Simulation summary

| compound | space group | system | theory | remark | result | expt. |
|---|---|---|---|---|---|---|
| TiTaV2O6 | R3, rhombohedral | neutral Ti_V (site 2 of 2), 40-atom host supercell | r2SCAN+D3(BJ)-ATM | doubtful | average DOS within approximately ±0.4 eV of the Fermi level 0.309 states/eV per atom; spin polarisation in the vicinity of the Fermi level -33.87 %; M_tot per cell 14.99 Bohr magnetons; largest atomic spin magnetic moment 2.144 Bohr magnetons | - |
| Lu3Ga5O12 garnet | - | - | DFT-r2SCAN | - | Bader partial charge averaged over Lu sites 2.25 e; Bader partial charge averaged over Ga sites 1.95 e; Bader partial charge averaged over O sites -1.38 e | - |
| LiSc2NbO6 | R3, rhombohedral | Ti_Nb, sublattice concentration 1/4 | r2SCAN+D3(BJ)-ATM | - | M_tot per cell 1 Bohr magnetons | - |
| baddeleyite-type TiO2 | P21/c | - | HSE06, on the structure from r2SCANh, of the electrons alone, at long wavelengths | - | n_HSE06 2.469; HSE06-calculated refractive-index anisotropy Δn 0.108 | TiO2 (phase not stated): refractive index 2.9 (at 488 nm, 298 K); TiO2 (rutile, P42/mnm): size of the birefringence 0.287 (visible) |
| CaBi2O4 | C2/c, monoclinic | v_Bi, Wyckoff site 8f, x = 0.08, y = 0.26, z = 0.99 | r2SCAN with HSE06 band edges | further charges may be stable | E_ZPL (electron capture, initial charge -2) 1.92 eV; Franck–Condon relaxation energy on electron trapping by the -2 charge state 1.29 eV; mean energy of the phonons coupled to electron capture by a center of charge -2 43 meV; lower-bound estimate of the Huang–Rhys parameter S for electron trapping in charge state -2 30.3; classical barrier height E_b for radiationless electron capture at defect charge -2 0.08 eV | - |
| Ti2ON2 | P1, triclinic | - | DFT-r2SCAN | - | linear pressure coefficient of E_g -4.6 meV/GPa; calculated bandgap volume deformation potential α_V 1.04 eV; calculated logarithmic volume derivative of the minimum direct bandgap 1.04 eV; bulk modulus under hydrostatic loading 228 GPa | - |
| Zr2NiRh | P2_1/m, monoclinic | - | DFT-r2SCAN | - | K_0 156 GPa | - |
| cadmium telluride (001)–zirconium nitride interface | - | - | DFT-r2SCAN | - | interface energy 1.04 J/m^2 | - |